When Nb2NiPt [I4/mmm, tetragonal] is calculated with r2SCAN meta-GGA, the phonon-limited in-plane resistivity ρab at 300 K is 13.47 μΩ·cm, the phonon-limited resistivity along the c axis at 300 K is 12.15 μΩ·cm, the electron-phonon coupling strength λ is 0.423 and the electronic mean free path at T = 300 K is 6.706 nm.
When Au2InZn3 [P-4m2, tetragonal] (lattice parameters set to Au2InAl3 values) is calculated with r2SCAN meta-GGA, the phonon-limited in-plane resistivity ρab at 300 K is 11.04 μΩ·cm, the phonon-limited resistivity along the c axis at 300 K is 11.80 μΩ·cm, the electron-phonon coupling strength λ is 0.726 and the electronic mean free path at T = 300 K is 8.943 nm.
We ran r2SCAN meta-GGA on Hf2Sb3Sn [P-4m2, tetragonal] and found that its phonon-limited in-plane resistivity ρab at 300 K is 27.32 μΩ·cm, its phonon-limited resistivity along the c axis at 300 K is 111.1 μΩ·cm, its electron-phonon coupling strength λ is 0.445 and its electronic mean free path at T = 300 K is 7.271 nm.
We ran DFT (PBEsol) on Ag2CdZn [I-4m2, tetragonal] (lattice parameters set to Ag2ZnIn values) and found that its phonon-limited in-plane resistivity ρab at 300 K is 5.955 μΩ·cm, its phonon-limited resistivity along the c axis at 300 K is 7.622 μΩ·cm, its electron-phonon coupling strength λ is 0.431 and its electronic mean free path at T = 300 K is 14.40 nm.